Computed values

crystal; space group; functional; result
Ti3Cu3O; Fd-3m; r2SCAN; "elastic constant C11 296 GPa; elastic constant C12 103 GPa; elastic constant C44 74.0 GPa"
C20H22O6; C2, No. 5; r2SCAN+rVV10; "elastic constant C11 20.6 GPa; elastic constant C12 12.7 GPa; elastic constant C13 14.0 GPa; elastic constant C22 23.2 GPa; elastic constant C23 11.9 GPa; elastic constant C33 16.8 GPa"
cadmium oxalate (CdC2O4); P21/c, No. 14; r2SCAN; elastic constant C46 -11.8 GPa
ZnRhCa2; Amm2, No. 38; r2SCAN; "elastic constant C44 26.3 GPa; elastic constant C55 23.9 GPa; elastic constant C66 28.4 GPa"